DFT results

Fe4CoPt3B4 (Amm2) | r2SCAN | volume of the unit cell 250.8 Å³ | number of atoms in the cell 24 | volume per atom 10.45 Å³
ScMoN3 (Cmcm) | PET-OMAD-S (machine-learned potential) | volume of the unit cell (20 atoms) 239.4 Å³
Ti2FeSeS2 (C2) | PBEsol | volume of the unit cell 177.5 Å³ | number of atoms in the cell 12 | volume per atom 14.79 Å³
YRh₂B₂ (#70) | r2SCAN | volume of the unit cell 570.0 Å³ | number of atoms in the cell 40
GaSiAsSe (#156) | r2SCAN+rVV10 | volume of the unit cell (4 atoms) 95.16 Å³
K₂TlSnCl₅ (#36) | r2SCAN+rVV10 | volume of the unit cell (Z = 4) 1047 Å³
In₂Sc₅TiAg₄ (#139) | HISS | volume of the unit cell (Z = 2) 498.6 Å³
Ni₃Ag₃O₄ (#166) | HSE06 (remark: doubtful: the cell isn't fully relaxed) | volume of the unit cell (hexagonal axes) 489.6 Å³ | number of atoms in the cell 30 | volume per atom 16.32 Å³
Sn₃O₄ (tritin tetraoxide) (#14) | r2SCAN+rVV10 | volume of the unit cell 226.0 Å³ | number of atoms in the cell 14 | volume per atom 16.14 Å³
Ag₅IO₆ (pentasilver orthoperiodate) (#167) | r2SCANh | volume of the unit cell (hexagonal axes) 977.8 Å³ | number of formula units Z 6
NbN (niobium(III) nitride) (#225) | r2SCAN | volume of the unit cell (Z = 4) 85.84 Å³
BiSb (bismuth antimonide) (#160) | PBE | volume of the unit cell (hexagonal axes, 6 atoms) 206.5 Å³ | volume per atom 34.41 Å³
SiGe (R-3m) | Tersoff (force field) | volume of the unit cell (hexagonal axes) 255.2 Å³ | number of atoms in the cell 12
Ge₂Pb₅C (#25) | HSE06 (remark: doubtful: it relaxed to a cell whose proportions differ from the given one's by over 8%) | volume of the unit cell (Z = 1) 220.5 Å³
CaEu₂UN₄ (#139) | r2SCAN | volume of the unit cell 251.7 Å³ | number of formula units Z 2
Ga5P2AsSb2 (I-4m2) | r2SCAN | volume of the unit cell (20 atoms) 479.9 Å³ | volume per atom 23.99 Å³